titanous chloride in No. 15, two-dimensional crystal, 1 layer
functional: r2SCAN+D3(BJ)
cleavage energy E$_{cl}$: 0.20 J/m²

AgO$_2$Y in No. 194
functional: BEEF-vdW
formation energy from the elements: -2.38 eV per atom

CdNa$_2$Se$_2$ in No. 156
functional: PET-OMAD-S (machine-learned potential)
atomic volume: 24.7 A^3/atom

phase A (H$_6$Mg$_7$O$_{14}$Si$_2$), at 300 K
functional: r2SCAN
phonon frequency below which 50% of the heat is carried for a grain size of 100 nm: 98 cm-1
phonon frequency below which 90% of the heat is carried for a grain size of 100 nm: 171 cm-1